Simulation summary

* trigonal CdZnO2 in P3m1, trigonal: PET-OMAD-S (machine-learned potential) lowest zone-center optical phonon frequency (negative if imaginary) 64.19 1/cm, average linear CTE at room temperature 2.526 ×10⁻⁶ K⁻¹, basal-plane linear expansion coefficient α⊥ at room temperature 3.082 ×10⁻⁶ K⁻¹, c-axis coefficient of thermal expansion (CTE) at room temperature 1.414 ×10⁻⁶ K⁻¹, overall Grueneisen parameter (T = 300 K) 0.344, Cp at room temperature 83.64 J/(mol K)
* cubic TiAg2In in Fm-3m, cubic: PET-OMAD-S (machine-learned potential) lowest zone-center optical phonon frequency (negative if imaginary) 111.3 1/cm, average linear CTE at room temperature 16.83 ×10⁻⁶ K⁻¹, overall Grueneisen parameter (T = 300 K) 2.397, Cp at room temperature 99.92 J/(mol K), entropy at 298.15 K 165.96 J/(mol K)
* Al3PN2 in P3m1: PET-OMAD-S (machine-learned potential) lowest zone-center optical phonon frequency (negative if imaginary) 132.7 1/cm, average linear CTE at room temperature 4.572 ×10⁻⁶ K⁻¹, overall Grueneisen parameter (T = 300 K) 0.822, Cp at room temperature 107.64 J/(mol K), entropy at 298.15 K 86.94 J/(mol K)
* ZnO: GGA-PBEsol lowest zone-center optical phonon frequency (negative if imaginary) 94.85 1/cm, average linear CTE at room temperature 3.496 ×10⁻⁶ K⁻¹, overall Grueneisen parameter (T = 300 K) 0.541, Cp at room temperature 40.32 J/(mol K), entropy at 298.15 K 45.24 J/(mol K); vs lab value: linear thermal expansion coefficient 3 10⁻⁶/K (ceramic, 298 K, 0.5% porosity), Grüneisen parameter 0.81, heat capacity 40.25 J/(mol K) (zincite, 298 K), standard entropy 10.4 cal/(mol K) (298 K, heat capacity integration)
* hcp Hf in P63/mmc: GGA-PBEsol lowest zone-center optical phonon frequency (negative if imaginary) 79.74 1/cm, average linear CTE at room temperature 6.409 ×10⁻⁶ K⁻¹, overall Grueneisen parameter (T = 300 K) 1.148, Cp at room temperature 25.18 J/(mol K), entropy at 298.15 K 44.94 J/(mol K); vs lab value: linear thermal expansion coefficient 5.9 10⁻⁶/K (hcp, 273 to 1273 K), Grüneisen parameter 0.98, heat capacity 26.2 J/(mol K) (hcp, 298 K), standard entropy 43.6 J/(mol K) (298 K)
* epsilon-HfH2: GGA-PBEsol lowest zone-center optical phonon frequency (negative if imaginary) 1091 1/cm, average linear CTE at room temperature 5.466 ×10⁻⁶ K⁻¹, overall Grueneisen parameter (T = 300 K) 1.331, Cp at room temperature 29.478 J/(mol K), entropy at 298.15 K 40.86 J/(mol K)
* YCuAs2 in P4/nmm: GGA-PBEsol lowest zone-center optical phonon frequency (negative if imaginary) 78.64 1/cm, average linear CTE at room temperature 13.71 ×10⁻⁶ K⁻¹, overall Grueneisen parameter (T = 300 K) 1.856, Cp at room temperature 98.04 J/(mol K), entropy at 298.15 K 141.16 J/(mol K)
* wurtzite MgTe: GGA-PBEsol lowest zone-center optical phonon frequency (negative if imaginary) 36.28 1/cm, average linear CTE at room temperature 3.142 ×10⁻⁶ K⁻¹, basal-plane linear expansion coefficient α⊥ at room temperature 4.345 ×10⁻⁶ K⁻¹, c-axis coefficient of thermal expansion (CTE) at room temperature 0.735 ×10⁻⁶ K⁻¹, overall Grueneisen parameter (T = 300 K) 0.293, Cp at room temperature 47.02 J/(mol K)